First-principles data

crystal & space group & theory & result \\
\hline
Be$_{2}$NaRb$_{3}$H$_{8}$ & #164 & DFT (r2SCAN) & convex hull distance ΔE$_{hull}$ 11 meV/atom; E$_{coh}$ 2.46 eV/atom; ρ 2.39 g cm⁻³ \\
CdCsIBr$_{2}$ & #11 & r²SCAN+rVV10 & average electron effective mass 0.47 m0 \\